Computed values

[r2SCAN] chalcopyrite CdSiAs2 in I-42d: average electron effective mass = 0.09 m0
[r2SCAN] Ga2AsSeBr in Cmc2_1, #36: average electron effective mass = 0.23 m0
[r2SCAN+rVV10] VOBr2 in Immm, #71: average electron effective mass = 0.80 m0
[r2SCAN] BaAg2TiS4 in I222: average electron effective mass = 0.72 m0
[r2SCAN+rVV10] Na2ThSb2 in P-3m1, #164: average electron effective mass = 0.74 m0
[r2SCAN] NaNCO in R3m, at 7.5 GPa: average electron effective mass = 0.60 m0
[r2SCAN] BaSr4Au2O8 in I4/mmm, #139: average electron effective mass = 0.55 m0
[r2SCAN] In2O3 in P3_121, #152: average electron effective mass = 0.14 m0 [experimental value: In2O3 (Ia-3): electron mass = 0.3 m_e (density-of-states)]
[PBEsol] ordered Si0.25Ge0.75O2 in Immm, #71: average electron effective mass = 0.28 m0
[PBE] antifluorite Li2Te: average electron effective mass = 0.36 m0
[r2SCAN] Hf5Se2S13 in P21/m: average electron effective mass = 0.38 m0
[PBEsol] InAl2N3 in I-4m2, -3% biaxial strain in the (001) plane: average electron effective mass = 0.22 m0